DFT results

compound, space group, case, functional, remark, result
ordered Mg₀.₅Zn₀.₅Te, "I4̄2d, no. 122", +1% biaxial strain in the (110) plane, LDA, -, lowest optical-branch frequency at the BZ center (negative for an imaginary mode) 48.78 cm⁻¹
La₂Bi₇O₁₄, "P1, no. 1", -, r2SCAN, -, density of states effective mass of holes 5.6 mₑ; 300 K effective density of valence-band states NV 3.3e+20 cm^-3; energy separation to the next valence band of the same spin 0.24 eV
Ti8W7, P42/mnm, -, r2SCAN, -, cell volume per atom 16.2 Å3/atom
La2Pt4Zn5, Fmmm, -, r2SCAN, -, lanthanum 5d density of states at the Fermi energy per eV per lanthanum atom 0.74; lanthanum 4f density of states at the Fermi energy per eV per lanthanum atom 0.071; platinum 5d density of states at the Fermi energy per eV per platinum atom 0.14; zinc 3d density of states at the Fermi energy per eV per zinc atom 0.009
AgCuIn₂Se₄, "I4̄, no. 82", -, r2SCAN+rVV10, -, mean phonon frequency 130 cm⁻¹; equivalent Debye temperature for the first phonon frequency moment 250 K; maximum phonon gap width Δω_max 20 cm⁻¹; zero-point energy 24.2 meV per atom; constant-volume specific heat capacity at 298 K 0.267 kJ/(kg K)
Cs₂HfCl₂F₄, "C2/m, no. 12", -, r2SCAN+rVV10, -, energy offset between the first and second valence bands 0.00 eV
β-ruthenium tetraphosphide, "P1̄, no. 2", "V_Ru, site 2i at 0.06 0.63 0.33", r2SCAN with HSE06 band edges, further charges may be stable, N_unpaired (q = -1) 1; N_unpaired (q = -2) 0.00
RbF(100) (Fm3̄m)/CuInSe₂(110) (I4̄2d) interface, -, -, r2SCAN+rVV10 with HSE06 band edges, -, hole barrier from RbF into CuInSe₂ -3.41 eV; electron barrier from CuInSe₂ into RbF 3.59 eV